Li2HgSnSeTe3 (Cm) by r2SCAN meta-GGA → unit-cell volume 498.8 Å³, number of formula units Z 2